Calculated properties

crystal; space group; functional; result
orthorhombic Ca2CuN; Cmcm, No. 63; r2SCAN meta-GGA; "energy above hull 117 meV/atom; cohesive energy 3.77 eV/atom; states at Fermi level 0.12 per eV per atom; unenhanced Sommerfeld coefficient 1.12 mJ/(mol K²); density 3.43 g/cm³"
rhombohedral BaAg2Au; R3m, No. 160; r2SCAN meta-GGA; "energy above hull 51 meV/atom; cohesive energy 3.19 eV/atom; states at Fermi level 0.28 per eV per atom; unenhanced Sommerfeld coefficient 2.64 mJ/(mol K²); density 8.50 g/cm³; formation energy with spin-orbit coupling -0.380 eV/atom"
orthorhombic BaNi2Si; Pmmn, No. 59; r2SCAN meta-GGA; "energy above hull 0.0 meV/atom; cohesive energy 4.47 eV/atom; states at Fermi level 0.41 per eV per atom; unenhanced Sommerfeld coefficient 3.84 mJ/(mol K²); density 5.95 g/cm³"
RbH2PO2; Pnma; r2SCAN meta-GGA; "vibrational entropy (50 K) 26.4 J/(mol K); vibrational entropy (100 K) 63.0 J/(mol K); vibrational entropy (200 K) 111.6 J/(mol K); vibrational entropy (298 K) 144.6 J/(mol K); vibrational entropy (600 K) 214.8 J/(mol K); vibrational entropy (1000 K) 277.8 J/(mol K)"
tetragonal ZrTiRh4Zn2; P4/mmm, No. 123; r2SCAN meta-GGA; "energy above hull 7 meV/atom; cohesive energy 5.23 eV/atom; states at Fermi level 0.16 per eV per atom; unenhanced Sommerfeld coefficient 2.96 mJ/(mol K²); density 9.71 g/cm³"
Y5RhPd4; P4/mmm; r2SCAN meta-GGA; "energy above hull 25 meV/atom; cohesive energy 5.13 eV/atom; states at Fermi level 0.57 per eV per atom; unenhanced Sommerfeld coefficient 13.5 mJ/(mol K²); density 7.65 g/cm³"
trigonal Mg2LuAs2; P-3m1, No. 164; r2SCAN meta-GGA; "lowest optical phonon at the zone centre (negative if imaginary) 132.9 cm⁻¹; mean linear thermal expansion coefficient at 300 K 13.04 10⁻⁶/K; mean Grüneisen parameter at 300 K 1.569; heat capacity at constant pressure at 300 K 119.40 J/(mol K); entropy at 298.15 K 169.15 J/(mol K)"
monoclinic Ag2RuO4; C2/m, No. 12; r2SCAN meta-GGA; "energy above hull 20 meV/atom; cohesive energy 3.94 eV/atom; states at Fermi level 0.25 per eV per atom; unenhanced Sommerfeld coefficient 4.06 mJ/(mol K²); density 7.16 g/cm³"